Sr6Ge2ON in P21/c by r²SCAN+rVV10 → mean Bader basin volume V$_{Bader}$ of Sr 20.4 Å3, mean Bader basin volume V$_{Bader}$ of Ge 50.9 Å3, mean Bader basin volume V$_{Bader}$ of O 16.8 Å3, mean Bader basin volume V$_{Bader}$ of N 19.4 Å3
LaIrSi in P4/nmm, No. 129 by r²SCAN → mean Bader basin volume V$_{Bader}$ of La 26.8 Å3, mean Bader basin volume V$_{Bader}$ of Ir 20.6 Å3, mean Bader basin volume V$_{Bader}$ of Si 18.9 Å3
Cs$_{2}$Ac$_{2}$NpSe$_{6}$ in C2/m, No. 12 by r²SCAN+rVV10 → mean Bader basin volume V$_{Bader}$ of Cs 40.2 Å3, mean Bader basin volume V$_{Bader}$ of Ac 26.3 Å3, mean Bader basin volume V$_{Bader}$ of Np 20.7 Å3, mean Bader basin volume V$_{Bader}$ of Se 41.6 Å3
KPbHgCl$_{5}$ in C2/c, No. 15 by r²SCAN+rVV10 → mean Bader basin volume V$_{Bader}$ of K 22.9 Å3, mean Bader basin volume V$_{Bader}$ of Pb 24.5 Å3, mean Bader basin volume V$_{Bader}$ of Hg 25.4 Å3, mean Bader basin volume V$_{Bader}$ of Cl 35.1 Å3
RbCu(SeO$_{4}$)$_{2}$ in C2/m, No. 12 by r²SCAN → mean Bader basin volume V$_{Bader}$ of Rb 26.8 Å3, mean Bader basin volume V$_{Bader}$ of Cu 10.8 Å3, mean Bader basin volume V$_{Bader}$ of Se 8.0 Å3, mean Bader basin volume V$_{Bader}$ of O 16.1 Å3
LaAgSn in P6$_{3}$mc, No. 186 by r²SCAN → mean Bader basin volume V$_{Bader}$ of La 23.9 Å3, mean Bader basin volume V$_{Bader}$ of Ag 24.9 Å3, mean Bader basin volume V$_{Bader}$ of Sn 31.6 Å3
Au8Zn2Ga in C2/m by r²SCAN → mean Bader basin volume V$_{Bader}$ of Au 19.1 Å3, mean Bader basin volume V$_{Bader}$ of Zn 10.9 Å3, mean Bader basin volume V$_{Bader}$ of Ga 12.6 Å3
FeNiRh4 in Pmmm by r²SCAN → mean Bader basin volume V$_{Bader}$ of Fe 10.2 Å3, mean Bader basin volume V$_{Bader}$ of Ni 10.5 Å3, mean Bader basin volume V$_{Bader}$ of Rh 14.5 Å3